Calculated properties

1. hexagonal KLi5Nb6O12 in #194: r2SCAN meta-GGA bulk modulus 164 GPa
2. monoclinic Sc8RhAg2 in #12: r2SCAN meta-GGA electrons per atom (filled shells, Sc 3d) 1.9, band centre from the Fermi level (filled shells, Sc 3d) -1.32 eV, electrons per atom (filled shells, Rh 4d) 8.4, band centre from the Fermi level (filled shells, Rh 4d) -3.08 eV, electrons per atom (filled shells, Ag 4d) 9.7, band centre from the Fermi level (filled shells, Ag 4d) -5.50 eV
3. BaLaReN4 in P21/m: r2SCAN meta-GGA r2SCAN gap without the coupling 2.57 eV
4. hexagonal Hf6PdTe2 in #189: r2SCAN meta-GGA width of hyperbolic range 0.05 eV, mean interband ε2 from 800 to 2500 nm 39